DFT results

Crystal; Symmetry; Case; Method; Remark; Result
SrRu2P2; I4/mmm; -; PBEsol+DMFT; -; electronic specific-heat coefficient γ 4.060 mJ/(mol K²)
YNi3Cu2; P6/mmm; -; PBEsol+DMFT; -; electronic specific-heat coefficient γ 13.704 mJ/(mol K²)
Ca3ZnGa3Ge2; P-62m; -; r2SCAN; -; "E_above_hull 76 meV per atom; cohesive energy 3.21 eV/atom; DOS(E_F) 0.28 per eV per atom; bare Sommerfeld coefficient 5.94 mJ/(mol K²); density 4.80 g/cm³"
Sm3Au3Bi4; I-43d; -; r2SCAN+rVV10; -; "S_vib(50 K) 96 J/(mol K); S_vib(100 K) 225 J/(mol K); S_vib(200 K) 385 J/(mol K); S_vib(298 K) 482 J/(mol K); S_vib(600 K) 655 J/(mol K); S_vib(1000 K) 782 J/(mol K)"
YCuF5; C2/c; -; r2SCAN; -; "C_v(50 K) 33.6 J/(mol K); C_v(100 K) 79.1 J/(mol K); C_v(200 K) 129.5 J/(mol K); C_v(298 K) 149.8 J/(mol K); C_v(600 K) 167.3 J/(mol K); C_v(1000 K) 172.2 J/(mol K)"
amorphous Ta79La14Al7 oxide; -; -; r2SCAN+rVV10; a learned potential made the glass; "phonon entropy S_ph (T = 300 K) 2.50 k_B per atom; zero-point energy 70.8 meV per atom"
TiVGe; I4/mmm; -; PBEsol+DMFT; -; electronic specific-heat coefficient γ 4.917 mJ/(mol K²)
MnRh4Al3; Pmmm; -; r2SCAN; -; "E_above_hull 9 meV per atom; cohesive energy 5.49 eV/atom; DOS(E_F) 0.20 per eV per atom; bare Sommerfeld coefficient 3.68 mJ/(mol K²); density 8.48 g/cm³"
LaCoAl6; P4/mmm; -; PBEsol+DMFT; -; electronic specific-heat coefficient γ 8.400 mJ/(mol K²)
PtNi6Cu; P4/mmm; -; PBEsol+DMFT; -; electronic specific-heat coefficient γ 98.88 mJ/(mol K²)
Rb4Np3ZrS8; R-3m; -; r2SCAN+rVV10; -; "E_above_hull 23 meV per atom; cohesive energy 4.90 eV/atom; DOS(E_F) 0.17 per eV per atom; bare Sommerfeld coefficient 6.2 mJ/(mol K²); density 5.35 g/cm³; heat of formation with spin-orbit effects included -1.811 eV/atom"
Y3CoTe; P21/m; +3% shear strain between [010] and [100]; PBEsol+DMFT; -; electronic specific-heat coefficient γ 7.280 mJ/(mol K²)